Calculated properties

At the G0W0's levels and their symmetry (from r²SCAN, with HSE06's spin-orbit coupling) level, In2SnTe (I-42d) (start: r²SCAN) shows a class margin from G₀W₀ quasiparticle energies of 0.05 eV and a signed inversion gap at the G0W0 level (negative when bands are inverted) of 0.05 eV.
According to G0W0 from HSE06 with spin-orbit coupling, trigonal SrGe2S2 (P-3m1) (start: HSE06) has a class margin from G₀W₀ quasiparticle energies of 0.16 eV and a signed inversion gap at the G0W0 level (negative when bands are inverted) of -0.19 eV.